Calculated properties

| Compound | Space group | Case | Theory | net magnetic moment μ [μB/atom] |
|---|---|---|---|---|
| FeLiNa2H6 | P-3m1 | parallel spins | PBEsol | 0.10 |
| Gd3BiRu4O14 | R-3m | - | r2SCAN | 0.00 |
| YbCdO2H2Cl2 | P3m1 | - | r2SCAN+rVV10 | 0.02 |